DFT results

GeNbTe4Ti (No. 160) by r2SCAN+rVV10 (remark: the magnetic order is undecided) => magnetic moment 0.98 μB/formula unit
AgBr3Cs (No. 194) by r²SCAN => total magnetic moment 0.00 μB per formula unit